First-principles data

r2SCAN + spin-orbit coupling run on Cr2NiPt5 (Pbam) finished: μ_orb of Cr (spins ∥ c) = 0.104 μB, μ_orb of Ni (spins ∥ c) = 0.014 μB, orbital contribution to the Cr magnetic moment with spins oriented along the a axis = 0.106 μB, orbital contribution to the Ni magnetic moment with spins oriented along the a axis = 0.016 μB